Computed values

| formula | space group | functional | phonon-limited electron MFP at 300 K [nm] | phonon-limited electrical resistivity at 300 K [micro-ohm cm] |
|---|---|---|---|---|
| MnNiAl2 | P4/mmm | phonons alone in PBEsol, with the spins held in order, at 300 K | 20.0 | 8.72 |